Sc2CoNi5B4 (Cmmm)
functional: MACE-MPA-0 (machine-learned potential)
volume of the conventional unit cell (24 atoms): 250.1 Å³

CaWN2 (I-42d)
functional: r²SCAN
cell volume: 222.9 Å³
number of atoms in the cell: 16

Na2SnGe2O7 (C2/c)
functional: r²SCAN
unit cell volume: 595.2 Å³
number of formula units Z: 4

NaBrF6 (R-3)
functional: SevenNet-l3i5 (machine-learned potential)
volume of the conventional unit cell (hexagonal axes): 337.2 Å³
number of atoms in the cell: 24